DFT results

Within r²SCAN, Ag3AmS3 (space group R-3) is found to have a minimum silver–sulfur bond distance d_min of 2.58 Å and a minimum americium–sulfur bond distance d_min of 2.82 Å.
Within r²SCAN, Sr2CaZn3Sn4 (space group P-4m2) is found to have a hyperbolic bandwidth of 0.54 eV and a ⟨ε_2^inter⟩ (800–2500 nm) of 19.